Formula & Space group & System & Method & Remark & Result \\
\hline
La3FeInS7 & P6_3 & - & DFT (r2SCAN) & - & CBM effective mass 6.80 m_0 \\
zinc-blende beryllium polonide & - & - & DFT (PBEsol) & - & bulk elastic modulus 52 GPa \\
double perovskite neodymium magnesium titanate & - & - & G0W0@r²SCAN & 4f levels left out & computed G0W0 direct quasiparticle gap 5.68 eV \\
YSc3O6 & Ia-3 & conduction-band electrons & HSE06 + SOC & - & thermoelectric power (TEP) at 300 K with doping of 1e+18 per cubic centimetre -500 μV/K; thermoelectric power (TEP) at 300 K with doping of 1e+19 per cubic centimetre -304 μV/K; thermoelectric power (TEP) at 300 K with doping of 1e+20 per cubic centimetre -127 μV/K; thermoelectric power (TEP) at 300 K with doping of 1e+21 per cubic centimetre -32 μV/K \\
AuGeNbO5 & P-1 & - & DFT (r2SCAN) & - & computed minimum direct band gap 1.11 eV \\
ZnGaAlTe4 & I-4 & - & r²SCAN and r²SCAN+rVV10 & - & highest LO frequency of the IR-active modes 334 cm-1 \\
LaIrSiP & P4/nmm & - & DFT (PBEsol) & - & frequency of the lowest Γ-point optical mode (negative values denote imaginary frequencies) 71.07 cm-1; ρ_ab (phonon-limited, 300 K) 39.52 μΩ cm; phonon-limited electrical resistivity ρ_c at 300 K 30.33 μΩ cm; electron-phonon coupling strength λ 0.392; mean free path l_e of conduction electrons at 300 K 6.260 nm \\
Sc4FeGe8 & Pmm2 & - & DFT (r2SCAN) & - & 3d orbital population per Sc atom (occupied states) 1.9; Sc 3d-band center vs. E_F (occupied states) -2.06 eV; 3d orbital population per Fe atom (occupied states) 7.0; Fe 3d-band center vs. E_F (occupied states) -2.30 eV; 4s orbital population per Ge atom (occupied states) 1.4; Ge 4s-band center vs. E_F (occupied states) -8.63 eV \\
vanadyl selenite & P2_1/c & neutral point defect v_V, V-rich growth conditions & r²SCAN+U & - & change in net magnetic moment -5 μB \\
SrCaCrF7 & Pnma & T = 300 K & r²SCAN+U & - & lattice thermal conductivity along the a axis within a single 100 nm grain 1.2 W/mK; κ_L ∥ b (within one 100 nm grain) 1.2 W/mK; lattice thermal conductivity along the c axis within a single 100 nm grain 1.4 W/mK \\
HgCd3Se4 & Pmn21 & - & r²SCAN+rVV10 and r²SCAN & - & elastic modulus c11 72.4 GPa; elastic modulus c12 47.5 GPa; elastic modulus c13 40.2 GPa; elastic modulus c22 72.5 GPa; elastic modulus c23 40.3 GPa; elastic modulus c33 83.5 GPa \\
FeRhAl2 & P4/mmm & - & DFT (r2SCAN) & - & ε_1 at 633 nm -8.5; ε″(633 nm) 17 \\
melt-quenched amorphous GaO (atomic ratio Ga:O = 40:60) & - & point defect Zr_Ga, averaged over sites, E_F = E_VBM, μ_Zr from ω-Zr, μ_Ga from α-Ga & DFT (r2SCAN) & the same calculation in HSE06 failed its lab check; a learned potential made the glass & formation energy in charge state +1 -5.86 eV \\
Na3LuF7 & Cm & - & DFT (r2SCAN) & - & V/N 13.6 Å3/atom \\
K3YLu2Te6 & C2/m & - & DFT (r2SCAN) & - & ΔH_f -1.62 eV/atom \\
junction between InP and Al0.5In0.5As on InP(110) & - & - & HSE06 + SOC & - & conduction band offset of Al0.5In0.5As with respect to InP 0.220 eV; valence band offset of InP with respect to Al0.5In0.5As -0.185 eV; computed energy gap of InP 1.384 eV; computed energy gap of Al0.5In0.5As 1.420 eV \\
SrCa3Pt4 & P4/mmm & - & DFT (r2SCAN) & - & NN Ca–Pt separation 2.99 Å; NN Sr–Pt separation 3.10 Å \\
La2YHf & Pmmm & - & hybrid DFT (HSE06) & - & computed E_gap 0.00 eV \\
CaMgNi3B & P6/mmm & - & DFT (r2SCAN) & - & ⟨V_Bader⟩(Ca) 13.4 Å³; ⟨V_Bader⟩(Mg) 6.5 Å³; ⟨V_Bader⟩(Ni) 18.2 Å³; ⟨V_Bader⟩(B) 8.1 Å³ \\
melt-quenched amorphous Ge–Se–S (23 at.% Ge, 46 at.% Se and 31 at.% S) & - & - & r²SCAN+rVV10 & a learned potential made the glass; this method failed its lab check; its conductivities tend to be low & vibrational thermal conductivity at 100 K in the Allen–Feldman model 0.122 W/mK; vibrational thermal conductivity at 150 K in the Allen–Feldman model 0.130 W/mK; vibrational thermal conductivity at 200 K in the Allen–Feldman model 0.134 W/mK; vibrational thermal conductivity at 250 K in the Allen–Feldman model 0.136 W/mK; vibrational thermal conductivity at 400 K in the Allen–Feldman model 0.139 W/mK; vibrational thermal conductivity at 500 K in the Allen–Feldman model 0.140 W/mK \\
C9H7BrCuN3O2 & P-1 & - & r²SCAN+rVV10 shifted to the HSE06 gap & - & computed energy difference ΔE (absorption onset minus band gap) 0.03 eV; threshold energy for direct absorption of 10 per micrometer 4.47 eV; α_dir(589 nm) 0.00 per μm; ideal solar cell efficiency η (thickness L = 0.5 μm, direct absorption) 15.8 % \\
AgCr2BiBr8 & I422 & - & DFT (r2SCAN) & not the ground state & m_h* (harmonic average over directions) 5.041 m_0 \\
cesium pentatitanate & C2/m & - & DFT (r2SCAN) & - & energy above the convex hull 0.0 meV atom⁻¹; atomization energy per atom 6.25 eV/atom; calculated density 4.00 g/cc \\
La5CoAu2N & Cmc2_1 & - & DFT (r2SCAN) & - & V/N 27.3 Å3/atom \\
Li2PtSb(110) slab & F-43m & - & DFT (r2SCAN) & - & workfunction 4.10 eV \\
BaTiTeO6 & P312 & - & DFT (r2SCAN) & - & conduction-band density-of-states effective mass 1.1 m_0; conduction band effective density of states N_c at 300 K 3e+19 per cm³; energy separation to the next conduction band 1.19 eV; m_h 3.3 m_0; hole density-of-states effective mass 4.0 m_0; valence-band effective DOS at 300 K 2e+20 per cm³ \\
BaLaON & R3m & - & DFT (r2SCAN) & - & energy offset between the first and second valence bands 0.10 eV \\
hafnium zirconate & Pc & V_Zr-H_i associate, long-range-ordered alloy & hybrid DFT (HSE06) & the host may rearrange around v_Zr–H_i(0); the host may rearrange around v_Zr(-1); v_Zr can rearrange into a lower defect & E_bind (V_Zr¹⁻ + H_i¹⁺ ⇌ (V_Zr-H_i)⁰, > 0 is attractive) 1.54 eV \\
Ba3NiC4 & C2/m & - & DFT (r2SCAN) & - & shortest C–C bond length 1.30 Å; NN Ni–C separation 1.80 Å; NN Ba–C separation 2.93 Å \\
melt-quenched amorphous Ge–Te–Se (23 at.% Ge, 29 at.% Te and 48 at.% Se) & - & - & r²SCAN+rVV10 & a learned potential made the glass; this method failed its lab check; its conductivities tend to be low & vibrational thermal conductivity at 100 K in the Allen–Feldman model 0.114 W/mK; vibrational thermal conductivity at 150 K in the Allen–Feldman model 0.119 W/mK; vibrational thermal conductivity at 200 K in the Allen–Feldman model 0.121 W/mK; vibrational thermal conductivity at 250 K in the Allen–Feldman model 0.122 W/mK; vibrational thermal conductivity at 400 K in the Allen–Feldman model 0.123 W/mK; vibrational thermal conductivity at 500 K in the Allen–Feldman model 0.124 W/mK \\
Ti6Al2O & P-3m1 & - & DFT (r2SCAN) & - & degree of current spin polarization (negative when minority-spin dominated) 0.00 %; minimum plasma frequency over all directions 1.26 eV; intraband plasma frequency maximised over crystal directions 1.86 eV; resistivity–MFP product 35.2 10⁻¹⁶ Ω m²; ρλ along the best axis 26.4 10⁻¹⁶ Ω m²; resistivity × electron MFP, worst axis 42.2 10⁻¹⁶ Ω m² \\
D03 Ta3W(111) slab & - & - & r²SCAN+rVV10 & - & surface formation energy 3.50 J m⁻² \\